{"compound": "Y5V2O12", "space_group": "P-1", "method": "r²SCAN+U", "elongation of the equilibrium shape": 1.14, "flatness of the equilibrium shape": 1.01, "share of the equilibrium shape on its main form of face [%]": 22, "mean surface energy of the equilibrium shape [J/m²]": 0.99, "formation energy of a 5 nm particle [eV per atom]": -3.404, "sphericity of the equilibrium shape": 0.87}
{"compound": "orthorhombic Sc₃CO₂", "space_group": "No. 71", "method": "r²SCAN+rVV10", "elongation of the equilibrium shape": 1.02, "flatness of the equilibrium shape": 1.082, "mean surface energy of the equilibrium shape [J/m²]": 1.60, "formation energy of a 5 nm particle [eV per atom]": -2.451, "sphericity of the equilibrium shape": 0.84}